DFT results

S1 Sn3 Te2 (P3̄m1) by PET-OMAD-S (machine-learned potential) -> lowest ω_opt(Γ) (< 0 if imaginary) 27.07 1/cm, orientation-averaged linear thermal expansion coefficient α_L(300 K) 24.89 ppm/°C, linear thermal expansion coefficient perpendicular to the c axis at 300 K 2.212 ppm/°C, linear thermal expansivity along c at 300 K 70.25 ppm/°C, average Grüneisen parameter at 300 K 2.522, C_p at 300 K 155.34 J/(mol K)